## LaPb3 (space group Pm-3m, no. 221)
PBE results
remark: without LO-TO splitting
highest-frequency Γ mode without LO–TO splitting: 111 cm-1

## PH3 adsorbed at the Zn site of MgO(001) under +1% strain
PBE-D3 results
adsorbate–site distance: 2.71 Å
shift of the vacuum level: -0.40 eV

## lithium iodide (space group P4/nmm, no. 129), temperature: 300, bands: hse06, carriers: holes, doping: 19
perturbation theory (r2SCAN) results
ε_∞ (AMSET input): 3.2

## MgHgSe2 (space group P3m1), -2.25% uniaxial strain along [1-100]
PW91 results
ΔE vs. the undeformed cell: 1.838 meV per atom
σ (uniaxial, tension positive): -0.872 GPa

## LiBiCl4 (space group P-1)
G0W0 from r2SCAN (with r2SCAN's spin-orbit coupling added) results
theoretical direct bandgap E_g,dir (G0W0 with SOC): 4.60 eV
theoretical difference between the direct and fundamental band gaps (G0W0+SOC): 0.23 eV

## TaMoN2 (space group P-6m2, no. 187)
PBEsol results
mass density: 12.31 g/cm^3
mean nearest-neighbour (NN) spacing: 2.191 Å
cell parameter a: 2.891 Å
unit-cell parameter c: 5.683 Å
mean bond length between the Mo site and its 6 nearest neighbours: 2.190 Å

## LaRh2P2 (space group P4/nmm, no. 129)
r²SCAN results
mass density: 7.97 g/cm^3
energy relative to competing phases: 0 meV per atom
cohesive energy: 5.55 eV/atom
N(E_F): 0.50 per eV per atom

## BaAg5 (space group P6/mmm)
r²SCAN results
plasma frequency anisotropy ω_p,mid/ω_p,max along the principal axes: 0.56

## CsFeMo2O8 (space group P-3m1, no. 164)
r2SCAN+U results
theoretical minimum direct band gap: 2.60 eV

## aluminum
PBEsol results
mass density: 2.777 g/cm^3
mean nearest-neighbour (NN) spacing: 2.836 Å
cell parameter a: 4.011 Å
mean bond length between the Al site and its 12 nearest neighbours: 2.836 Å
expt.: density = 2.7 g/cm³ (cubic, 293 K), a = 4.04 Å (fcc, 298 K)

## Na3Ta3O6(BO3)2 (space group P-62m, no. 189)
r²SCAN results
cell volume per atom: 12.6 Å³ per atom

## GaSe, doped with 10^18 cm⁻³ Zn, grown at 900 °C with anion share 0.75
HSE06 defect energies in mass action results
log10 of the p-type carrier density in 1/cm³: 16.17
solid solubility as log10(atoms/cm³): 18.14
dopant supersaturation: -0.0553 eV

## LuCuOSe (space group P4/nmm, no. 129)
r2SCAN+rVV10 results
magnetization M: 0.00 μB per atom

## Sr7Mg (space group P4/mmm)
r²SCAN results
ΔH_f: 0.00 eV/atom

## Hf4CN3 (space group Pm-3m, no. 221)
PBEsol with the coupling to phonons results
Sommerfeld coefficient: 7.79 mJ/(mol K²)

## cubic zinc sulphide
PBEsol results
theoretical lowest direct band-gap energy E_dir: 2.087 eV
expt.: band gap = 3.54 eV (zincblende, 300 K, direct)